First-principles data

Compound; Space group; System; Theory; Result
NaCaAt3; P63/mmc; at 2 GPa; r²SCAN; "minimum optical phonon frequency ω_min at the Γ point (imaginary modes negative) -73.56 1/cm; average high-frequency dielectric constant 4.016; direction-averaged n(0) 2.004; extraordinary minus ordinary refractive index -0.046"
Li3Sc3Ag3Al2Ga; Imm2; under biaxial strain of +1% in the (001) plane; PBEsol; minimum optical phonon frequency ω_min at the Γ point (imaginary modes negative) 67.57 1/cm
CaInGa2; Cmcm; -; PBEsol; minimum optical phonon frequency ω_min at the Γ point (imaginary modes negative) 64.10 1/cm
NiAg2Si; I-4m2; -; PET-OMat-S (machine-learned potential); minimum optical phonon frequency ω_min at the Γ point (imaginary modes negative) -43.30 1/cm
Ag2HgSiSe3Te; Cm; under biaxial strain of +1.5% in the (001) plane; PBEsol; minimum optical phonon frequency ω_min at the Γ point (imaginary modes negative) 14.82 1/cm
C3Si7; I-4m2; -; HSE06; minimum optical phonon frequency ω_min at the Γ point (imaginary modes negative) -615.9 1/cm
In2GaAlSb4; Pmm2; -; PBEsol; "minimum optical phonon frequency ω_min at the Γ point (imaginary modes negative) 35.23 1/cm; directionally averaged lattice thermal conductivity κL at 300 K 9.409 W/m·K; orientation-averaged phonon thermal conductivity at 300 K for isotopically pure material 9.474 W/m·K"
CdZn3S3Te; P3m1; at 1 GPa; HSE06; minimum optical phonon frequency ω_min at the Γ point (imaginary modes negative) 39.60 1/cm
Nb2Cr3Co; R-3m; -; HSE06; minimum optical phonon frequency ω_min at the Γ point (imaginary modes negative) 157.0 1/cm
BaLaPd2Sb2; P-3m1; -; PET-MAD-S 1.6 (machine-learned potential); minimum optical phonon frequency ω_min at the Γ point (imaginary modes negative) 26.78 1/cm
AlInSbBi; Pmm2; -2.4% (010) biaxial strain, out-of-plane dimension fixed; PET-OMAD-S+D3(BJ) (machine-learned potential); minimum optical phonon frequency ω_min at the Γ point (imaginary modes negative) 23.88 1/cm
spinel MgTi2O4; -; uniaxial strain ∥ [001]: +1%; PET-MAD-S 1.6 (machine-learned potential); minimum optical phonon frequency ω_min at the Γ point (imaginary modes negative) 130.9 1/cm